Simulation summary

| crystal | symmetry | method | result |
|---|---|---|---|
| RaPbSeO6 | P312 | r2SCAN+rVV10 | electron effective mass m* 0.40 m_e |
| Hf2S8SnZr | P2/m, monoclinic | r2SCAN+rVV10 | formation enthalpy -1.51 eV atom⁻¹ |